Computed values

CdIn₂ (Fm3̄m, #225) was studied in PET-OMat-S (machine-learned potential), where its wavenumber of the lowest-lying optical phonon at the Brillouin zone centre (negative if imaginary) equals 75.67 1/cm.